First-principles data

Q: What does DFT (LDA) give for Hf2ZrSiSe8 (P-42m)?
A: The conventional cell volume is 259.9 Å³, the number of atoms in the cell is 12 and the volume per atom is 21.66 Å³.

Task: estimate the rev-vdW-DF2 result for Ni2OSI2 (Pmm2, orthorhombic).
Answer: conventional cell volume (6 atoms) 126.1 Å³

Q: What does MACE-MPA-0 (machine-learned potential) give for Sr2ZrSnO6 (P4/mcc, tetragonal)?
A: The conventional cell volume (Z = 2) is 281.4 Å³.

Q: What does SOGGA give for KNa2CuO2 (I4/mmm, tetragonal)?
A: The conventional cell volume (Z = 2) is 194.5 Å³.

Task: estimate the EAM (force field) result for CoPt4Cu3 (I4/mmm).
Answer: conventional cell volume (Z = 2) 205.1 Å³

Q: What does DFT-HSE06 give for ZrS (zirconium monosulfide) (P4/nmm, tetragonal)?
A: The conventional cell volume is 70.69 Å³ and the number of formula units Z is 2.

Task: estimate the MACE-MPA-0 (machine-learned potential) result for TaNb3P4 (C2, monoclinic).
Answer: conventional cell volume 248.2 Å³ and number of atoms in the cell 16

Task: estimate the DFT-HSE06 result for CaRhMnSi2 (I-4m2, tetragonal) (remark: doubtful).
Answer: conventional cell volume (10 atoms) 170.7 Å³

Task: estimate the DFT-PBEsol result for Ge2Hf3SiN8 (Pm, monoclinic).
Answer: conventional cell volume (14 atoms) 198.1 Å³

Q: What does MACE-MPA-0 (machine-learned potential) give for Cs2ScRuO6 (Fm-3m, cubic)?
A: The conventional cell volume is 575.3 Å³ and the number of formula units Z is 4.

Q: What does DFT-r2SCAN give for MgNiF5 (C2/c)?
A: The conventional cell volume (Z = 8) is 634.5 Å³ and the volume per atom is 11.33 Å³.

Q: What does MS1 give for Al6NP4As (P3m1, trigonal)?
A: The conventional cell volume (12 atoms) is 231.7 Å³.